Crystal  Symmetry  System  Functional  Remark  Formation energy [eV]
In6Co  P4/mmm, #123  V_Co⁰, supercell of 28 atoms, under indium-rich conditions  HSE06 hybrid DFT  doubtful: it includes the strain energy of another functional's geometry  0.2
In5AlNP5  Cm  neutral In vacancy (site 1 of 5), 24-atom cell, from the pure elements  PET-OMat-S (machine-learned potential)  -  4.1
AlFeCrW  F-43m, #216  Al_W⁰, relative to the pure elements, supercell of 32 atoms  OFR2  doubtful: it includes the strain energy of another functional's geometry  -0.6
ZnRhIrTa  I-4m2, #119  Ta_Zn⁰, relative to the pure elements, supercell of 32 atoms  r2SCAN meta-GGA  -  1.0
TiSn9O20  C2/m  neutral Sn vacancy, site 4i at 0.2 0 0.2, Sn-rich  r2SCAN meta-GGA  -  11.5
Hf3Ti2Pt3  P63/mcm  neutral Pt vacancy, 32-atom cell, from the pure elements  DFT (PBEsol)  -  4.5
SrTi(PO4)2  C2/c  neutral P vacancy, P-rich  r2SCAN meta-GGA  -  11.6
Al3Au2IrZrHf2  Amm2, #38  Hf_Al⁰ (site 2 of 2), relative to the pure elements, supercell of 36 atoms  vdW-DF-C09  doubtful: it includes the strain energy of another functional's geometry  1.2
Cu9Ag2Ca  C2/m, #12  Ag_Cu⁰ (site 1 of 3), relative to the pure elements, supercell of 36 atoms  PET-MAD-S 1.6 (machine-learned potential)  -  0.4
SrHg3  P63/mmc  neutral Sr vacancy, Sr-rich  r2SCAN meta-GGA  -  2.1
beta-thorium disilicide  -  Si_i⁰, supercell of 24 atoms, under silicon-rich conditions  PET-MAD-S 1.6 (machine-learned potential)  -  2.9
InVTiC  P-3m1, #164  v_C⁰ (next to 6 V), relative to the pure elements, supercell of 32 atoms  r2SCAN+D3(BJ)  -  2.9
HgCsGeSe3  C2/m, #12  V_Cs⁰, Cs-rich chemical potentials  r2SCAN+rVV10  -  4.2
Zn3SSe2  P3m1, #156  H_i⁰, relative to the pure elements, supercell of 36 atoms  r2SCAN meta-GGA  -  2.4
InCo2Ti2  Cmmm, #65  V_In⁰, In-rich chemical potentials  r2SCAN meta-GGA  -  2.2
Ti2SiAs3  P-4m2, #115  V_As⁰ (8-fold site), relative to the pure elements, supercell of 48 atoms  r2SCAN meta-GGA  -  1.5
HgCd4S3Te2  Cm, #8  Hg_Cd⁰ (next to 3 S and 1 Te), relative to the pure elements, supercell of 30 atoms  MS-PBEl  doubtful: it includes the strain energy of another functional's geometry  0.9
Na5Fe4(AsO4)5(SeO4)  I-4c2  neutral O vacancy, O-rich  r2SCAN+rVV10  -  1.0
MnCoPdNi  P42/mmc  neutral Mn vacancy, 32-atom cell, from the pure elements  r2SCAN meta-GGA  doubtful: it includes the strain energy of another functional's geometry  2.0
HfZr2TiO8  C2/m  neutral Hf-on-Zr antisite, 36-atom cell, from the pure elements  SevenNet-l3i5 (machine-learned potential)  -  -0.7
Nb10Si6C  P-31m, #162  V_Nb⁰ (site 3 of 3), relative to the pure elements, supercell of 34 atoms  r2SCAN meta-GGA  -  3.8
Pt3Np  P63/mmc, #194  V_Np⁰ (site 1 of 2), supercell of 32 atoms, under neptunium-rich conditions  PBEsol+D3(BJ)-ATM  doubtful: it includes the strain energy of another functional's geometry  3.8
Pt4Pd3  Immm  neutral Pd vacancy (next to 6 Pd and 6 Pt), 35-atom cell, Pd-rich  HSE06 hybrid DFT  doubtful: it includes the strain energy of another functional's geometry  1.2
ZnCu8La3  P3m1, #156  V_La⁰ (next to 12 Cu, 1 La and 3 Zn), relative to the pure elements, supercell of 36 atoms  PET-OMAD-S (machine-learned potential)  -  1.8
Y3O  P6322, #182  Y_i⁰, supercell of 24 atoms, under yttrium-rich conditions  HSE06 hybrid DFT  doubtful: it includes the strain energy of another functional's geometry  2.5
In8CuAg3  P422, #89  Ag_i⁰, relative to the pure elements, supercell of 24 atoms  DFT (PBEsol)  -  0.9
BiLa4Te7  P-4m2, #115  V_La⁰ (next to 9 Te), relative to the pure elements, supercell of 24 atoms  DFT (PBEsol)  -  5.5
In2BaO4  Fd-3m, #227  O_i⁰, relative to the pure elements, supercell of 28 atoms  HSE06 hybrid DFT  doubtful: it includes the strain energy of another functional's geometry  0.7
Al2In4N3P3  Cm, #8  V_In⁰ (next to 3 N and 1 P), relative to the pure elements, supercell of 36 atoms  HSE06 hybrid DFT  doubtful: it includes the strain energy of another functional's geometry  3.5
Hg3Eu  P63/mmc, #194  V_Hg⁰, Hg-rich chemical potentials  r2SCAN meta-GGA  -  0.7
sodium yttrium oxide  C2/c, #15  Li_i⁰, relative to the pure elements, supercell of 32 atoms  r2SCAN+rVV10  -  2.7
Ga2InTe3  -  V_Te⁰ (site 2 of 6) in a sheet, relative to the pure elements, supercell of 36 atoms  r2SCAN meta-GGA  -  2.6